{"compound": "Sm2Zn6Sb7", "space_group": "R-3m", "method": "r2SCAN", "ρ_calc [g/cm³]": 6.18, "energy above the convex hull of competing phases [meV/atom]": 19, "DOS(EF) [per eV per atom]": 0.16}
{"compound": "TmCuSn", "space_group": "F-43m", "method": "PBE", "ρ_calc [g/cm³]": 8.83, "DOS(EF) [per eV per atom]": 0.15}